Crystal  Space group  Theory  Result
La2BC  C2/m  r2SCAN meta-GGA  unit cell volume 387.2 Å³; number of atoms in the cell 16
Cd2GaBiO6  R3  HSE06 hybrid DFT  unit cell volume (hexagonal axes) 363.5 Å³; number of formula units Z 3
Bh CoPt  P-6m2  r2SCAN meta-GGA  unit cell volume (Z = 1) 26.74 Å³; volume per atom 13.37 Å³
ordered Sn0.5Si0.5O2  C2221  MACE-MPA-0+D3(BJ) (machine-learned potential)  unit cell volume 383.0 Å³; number of atoms in the cell 24
WPd2  Immm  r2SCAN meta-GGA  unit cell volume 88.98 Å³; number of atoms in the cell 6
CoNi3In4  Im-3m  r2SCAN+rVV10  unit cell volume (Z = 2) 240.3 Å³
Li7YbBi3  I4mm  r2SCAN+rVV10  unit cell volume (22 atoms) 467.7 Å³; volume per atom 21.26 Å³
PdIn  R-3m  HSE06 hybrid DFT  unit cell volume (hexagonal axes, 6 atoms) 104.8 Å³; volume per atom 17.46 Å³
La4SbAs2Te  P2/m  TM  unit cell volume (Z = 1) 249.5 Å³
InGa6Al  P4/mmm  r2SCAN meta-GGA  unit cell volume (8 atoms) 149.8 Å³
BiSbSTe2  R3m  MACE-MPA-0+D3(BJ) (machine-learned potential)  unit cell volume (hexagonal axes) 451.0 Å³; number of formula units Z 3
K2TlGaBr4  P2/m  r2SCAN+rVV10  unit cell volume 273.5 Å³; number of formula units Z 1
Sn2GeC  P-4m2  GGA-PBE  unit cell volume 90.32 Å³; number of atoms in the cell 4
NbSn2S5Se  P3m1  rev-vdW-DF2  unit cell volume 198.6 Å³; number of atoms in the cell 9
CsHgScF6  Pmmm  r2SCAN+rVV10  unit cell volume (9 atoms) 172.0 Å³
Zn2ZrO4  Fd-3m  GGA-PBEsol  unit cell volume 654.0 Å³; number of formula units Z 8